First-principles data

Q: What does DFT (r2SCAN) give for Y$_2$In$_3$Al$_3$ (No. 47)?
A: The ε″ (interband, 3 eV) is 13 and the ε″ (interband, 5 eV) is 8.4.

Q: What does DFT (r2SCAN) give for SrZnGa (No. 44)?
A: The ε″ (interband, 3 eV) is 12 and the ε″ (interband, 5 eV) is 3.9.

Q: What does DFT (r2SCAN) give for Mg$_3$PdGa (No. 6)?
A: The ε″ (interband, 3 eV) is 8.8 and the ε″ (interband, 5 eV) is 3.6.

Task: estimate the DFT (r2SCAN) result for Zr2V3Mn (R-3m).
Answer: ε″ (interband, 0.5 eV) 88, ε″ (interband, 0.75 eV) 47, ε″ (interband, 1 eV) 33, ε″ (interband, 1.25 eV) 38, ε″ (interband, 1.5 eV) 41 and ε″ (interband, 2 eV) 28

Task: estimate the DFT (r2SCAN) result for MnRh$_4$Al$_5$ (No. 123).
Answer: ε″ (interband, 3 eV) 12 and ε″ (interband, 5 eV) 5.6

Task: estimate the DFT (r2SCAN) result for YCoRhSi$_2$ (No. 119).
Answer: ε″ (interband, 3 eV) 11 and ε″ (interband, 5 eV) 8.0

Task: estimate the DFT (r2SCAN) result for Ca$_8$AgIn$_2$ (No. 12).
Answer: ε″ (interband, 3 eV) 4.6 and ε″ (interband, 5 eV) 3.3

Task: estimate the DFT (r2SCAN) result for Sc$_3$Rh$_5$Pd$_2$P$_2$ (No. 139).
Answer: ε″ (interband, 0.5 eV) 47, ε″ (interband, 0.75 eV) 34, ε″ (interband, 1 eV) 33, ε″ (interband, 1.25 eV) 24, ε″ (interband, 1.5 eV) 22 and ε″ (interband, 2 eV) 23